Calculated properties

LuPdGa (P-62m) | r2SCAN | bulk modulus 111 GPa